DFT results

Compound; Symmetry; Method; Remark; Result
Na2(NO3)(OH); P1; r²SCAN+rVV10; -; volume of the conventional unit cell (8 atoms) 99.20 Å³
Ni2HfGe2; P4/nmm; DFT (PBEsol); -; volume of the conventional unit cell (Z = 2) 142.8 Å³
TaV3Ru6; P21/m; DFT (r2SCAN); -; "unit-cell volume 278.6 Å³; number of formula units Z 2"
PbGe12Si11O48; P1; DFT (r2SCAN); -; "volume of the conventional unit cell 954.0 Å³; number of atoms in the cell 72"
LaCoZn; P-6m2; DFT (r2SCAN); doubtful: a missing or small moment may come from starting with too little spin, or none; unit cell volume (3 atoms) 61.81 Å³
SnTa2O6; P2/c; DFT (r2SCAN); -; volume of the conventional unit cell (18 atoms) 263.5 Å³
BaInAlSi; Cm; DFT (r2SCAN); -; cell volume V (Z = 16) 1725 Å³
La2Y4SnSiC2; I4/mmm; vdW-DF3-opt1; -; cell volume V (20 atoms) 477.4 Å³